Computed values

Ca0.5La0.5VO3 [Pnma, no. 62], randomly mixed alloy; r2SCAN+U; alloy formation energy relative to the end members -10.0 meV/atom; solid-solution interaction parameter W -0.199 eV per shared site; spin magnetisation per atom 0.00 μ_B/atom; volumetric mass density 5.45 g/cm3; V/V_Vegard − 1 0.3 %
Rh2PdSi [P4/mmm]; r²SCAN; ρλ along the worst axis 19.2 ×10⁻¹⁶ Ω m²
Ag2 Br9 Ca1 Rb3 [P-3m1, no. 164]; r2SCAN+rVV10; plasma frequency ωp 1.02 eV; rms Fermi velocity ⟨v_F²⟩^(1/2) 2.39 ×10⁵ m/s; interconnect figure of merit ρλ 121 ×10⁻¹⁶ Ω m²; minimum plasma frequency 0.66 eV; maximum plasma frequency 1.16 eV; ρλ product along the best axis 97.3 ×10⁻¹⁶ Ω m²
Br6 Ca1 Na1 Sc1 [P-31c, no. 163]; r2SCAN+rVV10; Sc 3d orbital occupancy per atom 1.5; Br 4p orbital occupancy per atom 5.6; occupied Br 4p band center relative to the valence band maximum -1.42 eV
Ba1 Ga1 Pd2 Sn1 [P4/nmm, no. 129]; r²SCAN; Ba 5d projected DOS at the Fermi level (states/eV per Ba atom) 0.37; Pd 4d projected DOS at the Fermi level (states/eV per Pd atom) 0.19; Ga 4s projected DOS at the Fermi level (states/eV per Ga atom) 0.063; Ga 4p projected DOS at the Fermi level (states/eV per Ga atom) 0.45; Sn 5s projected DOS at the Fermi level (states/eV per Sn atom) 0.053; Sn 5p projected DOS at the Fermi level (states/eV per Sn atom) 0.50
C10H6Br6HgN2 [C2/m, no. 12]; r2SCAN+rVV10; electron effective mass m* 3.50 m_0
Nb1 Rh1 V2 [Ama2, no. 40]; r²SCAN (remark: metallic, and in good metals electrons carry most of the heat); K/G 2.18; longitudinal speed of sound 6.52 km/s; transverse speed of sound 3.48 km/s; Debye velocity 3.89 km/s; Debye temperature 473 K; lower limit of lattice thermal conductivity 1.3 W/mK
Fe3Co4Ge2 [P-3m1]; Meep, on r2SCAN; extinction ratio of the wire grid at 193 nm 26.0 dB; optical transmission through the wire-grid polarizer (WGP) at 193 nm 28 %
CrAsTe [Pca21]; r²SCAN; Cr 3d orbital occupancy per atom 4.8; occupied Cr 3d band center relative to the valence band maximum -1.77 eV; As 4s orbital occupancy per atom 1.7; occupied As 4s band center relative to the valence band maximum -10.29 eV; As 4p orbital occupancy per atom 3.7; occupied As 4p band center relative to the valence band maximum -2.39 eV
YZnAsO [P4/nmm]; HSE; electron effective mass m* 0.29 m_0
Ag1 Se3 Te2 [I4/mmm, no. 139]; r2SCAN+rVV10; Ag 4d projected DOS at the Fermi level (states/eV per Ag atom) 0.22; Te 5s projected DOS at the Fermi level (states/eV per Te atom) 0.018; Te 5p projected DOS at the Fermi level (states/eV per Te atom) 0.45; Se 4p projected DOS at the Fermi level (states/eV per Se atom) 0.46
Al1 As2 Ni7 Sn2 [I4/mmm, no. 139]; r²SCAN; V/N 15 Å^3/atom